{"compound": "Ni8Sn", "space_group": "I4/mmm", "method": "DFT-PBEsol", "unit cell volume [Å³]": 203.0, "number of formula units Z": 2}
{"compound": "ScRh2Si", "space_group": "Fm-3m", "method": "DFT-r2SCAN", "unit cell volume (Z = 4) [Å³]": 229.4}
{"compound": "SrPt2In2", "space_group": "C2/m", "method": "r2SCAN+SOC", "unit cell volume (Z = 2) [Å³]": 238.7}
{"compound": "CuCrO3", "space_group": "C2/m", "method": "r2SCAN+U", "unit cell volume [Å³]": 196.8, "number of atoms in the cell": 20, "volume per atom [Å³]": 9.840}
{"compound": "B2 LiHg", "method": "DFT (LDA)", "unit cell volume (Z = 1) [Å³]": 33.14}
{"compound": "BaLuP2O8", "space_group": "P-3m1", "method": "DFT-HSE06", "unit cell volume [Å³]": 190.3, "number of atoms in the cell": 12}
{"compound": "MoPN", "space_group": "Cmc2_1", "method": "DFT-r2SCAN", "unit cell volume [Å³]": 137.5, "number of atoms in the cell": 12, "volume per atom [Å³]": 11.46}
{"compound": "EuPt3", "space_group": "Fm-3m", "method": "DFT-PBEsol", "unit cell volume (Z = 4) [Å³]": 284.1}
{"compound": "KNi2As2", "space_group": "I4/mmm", "method": "DFT-PBE", "unit cell volume (10 atoms) [Å³]": 206.4, "volume per atom [Å³]": 20.64}
{"compound": "Ag5ZnGa", "space_group": "P4/mmm", "method": "DFT-r2SCAN", "unit cell volume [Å³]": 123.1, "number of formula units Z": 1}
{"compound": "Ti3MoN2", "space_group": "Imma", "method": "DFT-r2SCAN", "unit cell volume [Å³]": 293.2, "number of formula units Z": 4, "volume per atom [Å³]": 12.22}
{"compound": "MgCu2O3", "space_group": "Pmmn", "method": "CHGNet 0.3.0 (machine-learned potential)", "unit cell volume (Z = 2) [Å³]": 124.2}